Calculated properties

We ran r2SCAN+rVV10 on triclinic C7H8AgN3O4 (P-1) and found that its energy above hull is 460 meV/atom, its cohesive energy is 4.55 eV/atom and its density is 2.30 g/cm³.

When triclinic C24H34N2O10 (P-1) is calculated with r2SCAN+rVV10, the energy above hull is 124 meV/atom, the cohesive energy is 4.74 eV/atom and the density is 1.40 g/cm³.

We ran r2SCAN+rVV10 on monoclinic Rb3Pm2TmSe6 (C2/m) (remark: 4f levels left out) and found that its energy above hull is 4 meV/atom and its density is 5.33 g/cm³.

When monoclinic Na2InUCl8 (P2/m) is calculated with r2SCAN+U, the energy above hull is 53 meV/atom and the density is 3.42 g/cm³.

When C16H28N10O10Zn (P-1) is calculated with r2SCAN+rVV10, the energy above hull is 191 meV/atom, the cohesive energy is 4.53 eV/atom and the density is 1.70 g/cm³.

When Ba3RuO6 (P21/c) is calculated with r²SCAN, the energy above hull is 57 meV/atom, the cohesive energy is 5.21 eV/atom and the density is 6.06 g/cm³.

We ran r²SCAN on Li2SeO4·H2O (P21) and found that its energy above hull is 6 meV/atom, its cohesive energy is 3.86 eV/atom and its density is 2.59 g/cm³. In the lab, it shows a density of 2.56 g/cm³ (monoclinic).

We ran r²SCAN on wolframite-type GaTaO4 (P2/c) and found that its energy above hull is 0.0 meV/atom, its cohesive energy is 6.38 eV/atom, its density is 8.22 g/cm³ and its formation energy with spin-orbit coupling is -2.685 eV/atom.